First-principles data

I-42d CuAlSe2(110) on F-43m SiGe(110) by r2SCAN+rVV10 with dielectric-dependent hybrid r2SCAN band edges (remark: not checked against measurements) -> VBM of CuAlSe₂ relative to SiGe -1.21 eV
AuLa₂As₂O [C2/m, monoclinic], CB electrons by HSE06 + SOC -> thermoelectric power at 900 K and a carrier density of 1e+18 cm⁻³ -22 μV/K, thermoelectric power at 900 K and a carrier density of 1e+19 cm⁻³ -104 μV/K, thermoelectric power at 900 K and a carrier density of 1e+20 cm⁻³ -224 μV/K, thermoelectric power at 900 K and a carrier density of 1e+21 cm⁻³ -86 μV/K
V2O5 [C2/m], at 600 K by r2SCAN+rVV10 -> phonon frequency below which 50% of the heat is carried for a grain size of 100 nm 107 cm⁻¹, phonon frequency below which 90% of the heat is carried for a grain size of 100 nm 668 cm⁻¹
GaZnAgTe₃ [Cm, monoclinic] by r2SCAN+rVV10 -> formation energy from the elements -0.36 eV/atom